Simulation summary

Cd2 S1 Se1 (Pmn21) by Stillinger-Weber (force field) -> unit-cell volume 209.8 Å³, number of atoms in the cell 8
Zr3MoN6 (Pmn21) by r²SCAN -> unit-cell volume 215.6 Å³, number of formula units Z 2